DFT results

DyMgRhPb (#216) by r²SCAN -> unit-cell volume 339.2 Å³, number of atoms in the cell 16
B2 ScIr (Pm-3m) by revTPSS -> cell volume V (Z = 1) 32.64 Å³, volume per atom 16.32 Å³
ordered BeCd₀.₂₅Zn₀.₇₅Se₂ (#156) by PBEsol -> unit cell volume (16 atoms) 323.1 Å³, volume per atom 20.19 Å³
Sn₃PbS₃Se (#47) by PBEsol -> unit-cell volume 197.9 Å³, number of formula units Z 1
AgBiO₃ (#12) by SevenNet-0 (machine-learned potential) -> cell volume 329.6 Å³, number of formula units Z 4
Th₃ON₂Te₃ (#139) by r2SCAN+rVV10 -> unit cell volume (Z = 4) 828.7 Å³
ZrRh2Ir (P4/mmm) by r²SCAN -> conventional cell volume 61.08 Å³, number of formula units Z 1, volume per atom 15.27 Å³
IrCo₂ (#156) by PBE -> volume of the unit cell 74.39 Å³, number of atoms in the cell 6
Ga₅N₂Sb₂As (#5) by PBEsol -> cell volume V (20 atoms) 380.8 Å³
Ti (#225) by PBE -> unit cell volume 70.01 Å³, number of atoms in the cell 4
Rb5CuSb2 (R-3m) by PBEsol -> conventional cell volume (hexagonal axes, 24 atoms) 930.7 Å³, volume per atom 38.78 Å³
Fe (#227) by PET-OMat-S (machine-learned potential) -> unit cell volume (24 atoms) 287.9 Å³
VReP2 (P-3m1) by PBEsol -> unit cell volume 52.99 Å³, number of formula units Z 1, volume per atom 13.25 Å³
VB₃ (#166) by vdW-DF -> unit-cell volume (hexagonal axes, Z = 6) 211.3 Å³
SrHSCl (#186) by PET-OMat-S (machine-learned potential) -> unit cell volume 230.6 Å³, number of atoms in the cell 8
Te2AsPSe (C2/m) by LDA -> volume of the unit cell (Z = 4) 490.1 Å³, volume per atom 24.51 Å³
Ge3Sn3N8 (R-3m) by SevenNet-l3i5 (machine-learned potential) -> unit cell volume (hexagonal axes, 42 atoms) 503.8 Å³
CaCdF₄ (#141) by r²SCAN -> unit cell volume 317.7 Å³, number of formula units Z 4
La₃CSe₂ (#70) by r2SCAN+rVV10 -> volume of the conventional unit cell 2469 Å³, number of atoms in the cell 96, volume per atom 25.72 Å³
L12 MgAg₃ (#221) by PBEsol -> conventional cell volume (4 atoms) 67.93 Å³
CsCl-type CsI (#221) by LDA -> unit cell volume 85.85 Å³, number of formula units Z 1
Cs₂PbClBr₅ (#107) by HSE06 -> conventional cell volume 695.6 Å³, number of atoms in the cell 18, volume per atom 38.64 Å³
TlBSe₂S (#9) by optB86b-vdW -> unit cell volume (Z = 4) 458.2 Å³
AgBaLaTeO6 (F-43m) by SevenNet-l3i5 (machine-learned potential) -> volume of the conventional unit cell 599.6 Å³, number of atoms in the cell 40
V₁₂CrSn₃ (#47) by r²SCAN -> unit cell volume (16 atoms) 235.0 Å³
Mg₃CoO₄ (#166) by r2SCAN+U -> unit cell volume (hexagonal axes, Z = 3) 225.4 Å³
Mg₃HfTi₅O₃N₆ (#12) by r²SCAN -> unit-cell volume 703.4 Å³, number of formula units Z 4, volume per atom 9.770 Å³
ordered In₀.₂₅Ga₀.₅Al₀.₂₅Sb (#8) by r²SCAN -> cell volume V 489.3 Å³, number of atoms in the cell 16
Mg₂HgCd (#225) by r²SCAN -> unit cell volume 328.0 Å³, number of formula units Z 4
TaGe (#194) by LDA -> unit cell volume (Z = 2) 83.83 Å³, volume per atom 20.96 Å³
TiW (#65) by PET-MAD-S 1.6 (machine-learned potential) -> conventional cell volume (4 atoms) 64.46 Å³
Y₄ZnAl (#123) by PET-OMat-S (machine-learned potential) -> unit cell volume (Z = 1) 160.0 Å³